First-principles data

We ran HSE06+D3 on Bi₂S₅Si (P1̄, no. 2) and found that its volume of the unit cell is 382.4 Å³ and its number of formula units Z is 2. We ran DFT-r2SCAN on Gd2LuPt2 (P4/mbm) and found that its cell volume V (Z = 2) is 236.1 Å³. We ran DFT-PBE on wurtzite AlN (P6₃mc, no. 186) and found that its unit cell volume is 42.39 Å³ and its number of formula units Z is 2. When Fe₂Ge₂La (I4/mmm, no. 139) is calculated with DFT-PBE, the volume of the unit cell is 174.7 Å³ and the number of formula units Z is 2. When Bi₄CZr₄ (I4/mmm, no. 139) is calculated with MACE-MPA-0 (machine-learned potential), the unit-cell volume is 584.3 Å³ and the number of formula units Z is 2. When CdMg₂O₈Ti₂Zn (Imm2, no. 44) is calculated with DFT-PBEsol, the cell volume is 313.1 Å³, the number of atoms in the cell is 28 and the volume per atom is 11.18 Å³. We ran rev-vdW-DF2 on SnMo2S2Se4 (P3m1) and found that its cell volume is 190.2 Å³ and its number of atoms in the cell is 9. When Li2BeSnSe4 (Pc) is calculated with r²SCAN+rVV10, the conventional cell volume (Z = 2) is 364.8 Å³ and the volume per atom is 22.80 Å³. We ran DFT-PBEsol on C₇Ta₈Zr₃ (P3̄m1, no. 164) and found that its volume of the conventional unit cell (18 atoms) is 239.6 Å³. When TaCr2 (Fd-3m) is calculated with DFT-HSE06, the unit cell volume is 323.1 Å³ and the number of formula units Z is 8. We ran DFT (LDA) on AgAl₂Zr (P4/mmm, no. 123) and found that its conventional cell volume is 67.34 Å³ and its number of formula units Z is 1. We ran DFT-PBEsol on In₃S (R3̄m, no. 166) and found that its unit cell volume (hexagonal axes) is 294.2 Å³ and its number of atoms in the cell is 12. We ran DFT-r2SCAN on LaP₂Rh₂ (I4/mmm, no. 139) and found that its unit cell volume (Z = 4) is 339.8 Å³ and its volume per atom is 16.99 Å³. When AuRhS₂ (R3̄m, no. 166) is calculated with DFT-r2SCAN, the unit cell volume (hexagonal axes, Z = 3) is 227.9 Å³ and the volume per atom is 18.99 Å³. When Y4Au3Li (P4/mmm) is calculated with DFT-r2SCAN, the cell volume V (Z = 1) is 190.1 Å³. We ran DFT-r2SCAN on GeRh₃Ti₂ (Cmmm, no. 65) and found that its conventional cell volume (12 atoms) is 173.0 Å³. When S₄Y₅Zn (I4/m, no. 87) is calculated with DFT-r2SCAN, the cell volume (20 atoms) is 438.4 Å³. When GeLaSc (I4/mmm, no. 139) is calculated with DFT-PBEsol, the cell volume (Z = 4) is 297.4 Å³. When LiCoGaF6 (P42nm) is calculated with r²SCAN+U, the conventional cell volume is 193.9 Å³, the number of atoms in the cell is 18 and the volume per atom is 10.77 Å³. We ran r²SCANh on KO₃V (Pbcm, no. 57) and found that its volume of the unit cell (Z = 4) is 312.0 Å³. We ran DFT-HSE06 on KB3SeO7 (P21/c) and found that its volume of the conventional unit cell (48 atoms) is 746.9 Å³ and its volume per atom is 15.56 Å³. We ran DFT (LDA) on SnGeSi (Cm) and found that its cell volume V is 291.8 Å³ and its number of formula units Z is 4. When KN₃ (R3̄m, no. 166) is calculated with DFT-r2SCAN, the conventional cell volume (hexagonal axes) is 243.1 Å³ and the number of formula units Z is 3. When Cd₃Hg₅S₆Se₂ (P3m1, no. 156) is calculated with DFT-PBEsol, the conventional cell volume is 415.1 Å³ and the number of atoms in the cell is 16.